Computed values

compound & space group & method & R at 589 nm [%] & refractive index at 589 nm & extinction coefficient κ (λ = 589 nm) & refractive index at 193 nm & extinction coefficient κ (λ = 193 nm) \\
\hline
tetragonal CoLa2C2 & I4/mmm & DFT-PBEsol & 47.05 & 3.173 & 2.560 & 1.868 & 1.387 \\